Simulation summary

At the MACE-MPA-0 (machine-learned potential) level, orthorhombic La2CoSn (Pnma, #62) shows a conventional cell volume (16 atoms) of 447.3 Å³ and a volume per atom of 27.96 Å³.
At the r²SCAN level, tetragonal ordered Zn0.5Cd0.5O (P4/mmm, #123) shows a volume of the conventional unit cell of 46.26 Å³ and a number of atoms in the cell of 4.